Compound, Space group, System, Method, Remark, Result, measured
TiOS, P21/m, -, r²SCAN+rVV10, elastically unstable, elastic constant (C46) 0.1 GPa, -
zinc carbonate (ZnCO3), Pnma, -, DFT (r2SCAN), -, mean phonon frequency (Zn) 161 cm-1; mean phonon frequency (C) 1013 cm-1; mean phonon frequency (O) 528 cm-1, -
vanadium dioxide (VO2), P4/nmm, -, r²SCAN+D4, -, calculated band gap 1.06 eV, VO2 (P21/c): band gap 0.7 eV (300 K)
UNiGa5, P4/mmm, -, DFT (r2SCAN), -, bulk modulus 102 GPa, -
Heusler TiRu2Al, Fm-3m, -, hybrid DFT (HSE06), -, density of states within about 0.2 eV of the Fermi level 0.684 states/eV per atom; mean Fermi velocity 4.106 10⁵ m/s; shear modulus (Hill average) 103.2 GPa; Young's modulus (Hill average) 270.1 GPa; elastic constant C11 388.1 GPa; elastic constant C12 158.7 GPa, -
lanthanum lutetium aluminum oxide (LaLu2AlO6), Pmn21, -, r²SCAN+D3(BJ), -, volume 13.0 Å³ per atom, -
calcium ruthenium iridium germanide (Ca2RuIrGe2), Ibam, -, DFT (r2SCAN), -, mean Bader charge (Ca) 1.35 e; mean Bader charge (Ru) -0.62 e; mean Bader charge (Ir) -1.05 e; mean Bader charge (Ge) -0.52 e, -
zinc-blende indium phosphide, -, beryllium replacing indium paired with beryllium replacing indium, hybrid DFT (HSE06), the host may rearrange around Be_In–Be_In(0), binding energy (positive if they attract) (Be_In(-1) + Be_In(-1) + 2 h⁺ → Be_In–Be_In(0)) 0.43 eV, -
barium calcium magnesium fluoride (BaCaMgF6), P-31c, "(10-11) surface, terminated by F (out of BaF2) over Mg and F, from the bulk band edges", DFT (r2SCAN), -, surface electron affinity 1.35 eV, -
InAlTe3, P21/m, -, hybrid DFT (HSE06), -, mean electron effective mass 0.55 electron masses, -
Ni3AgAs3, Pmmn, -, r²SCAN+rVV10, -, density 8.24 g/cm³; energy above competing phases 42 meV/atom; cohesive energy 4.10 eV/atom; states at Fermi level 0.41 per eV per atom, -
EuSn2I6, R-3m, -, r²SCAN+rVV10, -, mean Bader charge (Eu) 1.45 e; mean Bader charge (Sn) 0.97 e; mean Bader charge (I) -0.57 e, -
rock-salt LaS, Fm-3m, -, r²SCAN+rVV10, -, unscreened plasma energy of free electrons 5.89 eV; lowest plasmon 11.83 eV; plasmonic quality −ε1/ε2 at 633 nm 1.7; sunlight absorbed by an opaque piece 36 %; daylight through a 10 nm film 79 %; mean interband ε2 from 800 to 2500 nm 3.5, -
SrAgBi intermetallic, P63/mmc, -, r²SCAN + SOC, "The undoped crystal's own electrons and holes change the coefficient by 10 μV/K or more up to 10¹⁹ per cm³ at 300 K, up to 10²⁰ at 600 K and up to 10²⁰ at 900 K, and the second set's often at heavier doping and lower temperature too. Those values, of which some even have their sign reversed, hang on the overlap, and on giving electrons and holes the same relaxation time. r2SCAN can close a real gap", "undoped conductivity over relaxation time (a, 300 K) 7.6 ×10¹⁸ per Ω m s; undoped conductivity over relaxation time (a, 600 K) 14 ×10¹⁸ per Ω m s; undoped conductivity over relaxation time (a, 900 K) 20 ×10¹⁸ per Ω m s; undoped conductivity over relaxation time (c, 300 K) 1.5 ×10¹⁸ per Ω m s; undoped conductivity over relaxation time (c, 600 K) 2.7 ×10¹⁸ per Ω m s; undoped conductivity over relaxation time (c, 900 K) 4.0 ×10¹⁸ per Ω m s", -
cobalt phosphosulfide (CoPS), Pbca, -, HSE06 + SOC, -, "undoped Seebeck coefficient (a, 900 K) 449 μV/K; undoped Seebeck coefficient (b, 900 K) 618 μV/K; undoped Seebeck coefficient (c, 900 K) 442 μV/K", -
BaHf(BO3)2, R-3, fluorine replacing oxygen, the study of a defect in HSE06 (on r²SCAN's structures), -, "dopant donor level below the conduction-band bottom, by HSE06 1.65 eV; defect's acceptor level by HSE06, above the valence-band top 4.95 eV; defect's deepest level by HSE06, from the nearer band edge 1.65 eV", -